Simulation summary

Task: estimate the spin-polarised G₀W₀@r2SCAN (with r2SCAN+U's spin-orbit coupling added) result for double perovskite strontium nickel tungstate (I4/m, tetragonal) (start: r²SCAN).
Answer: band gap by G0W0 from r2SCAN with spin-orbit coupling 3.70 eV, splitting of the conduction edge between the spins by G0W0 from r2SCAN with spin-orbit coupling 0.00 eV and margin from the conduction edge up to the lowest empty d level by G0W0 from r2SCAN with spin-orbit coupling 0.00 eV